Calculated properties

We ran r2SCAN on Ru2AlAs (space group P4/mmm) and found that its V/N is 13.5 A^3/atom.

We ran r2SCAN on orthorhombic PtCo3 (space group Imm2) and found that its V/N is 12.1 A^3/atom.

We ran r2SCAN on monoclinic Na4CuPd3O8 (space group C2/m) and found that its V/N is 11.5 A^3/atom.

When trigonal Zr2S (space group P-3m1) is calculated with GFN1-xTB (tight binding), the V/N is 24.8 A^3/atom.

When triclinic KIn2TiBr6 (space group P-1) is calculated with r2SCAN+U+rVV10, the V/N is 33.2 A^3/atom.

When HfNiIrPt (space group Pmmm) is calculated with r2SCAN, the V/N is 14.8 A^3/atom.

When trigonal Pb2H2O2ClBr (space group P3m1) is calculated with SCAN0, the V/N is 19.1 A^3/atom.

When rhombohedral Ba2NiRuO6 (space group R-3m) is calculated with r2SCAN+U, the V/N is 13.4 A^3/atom.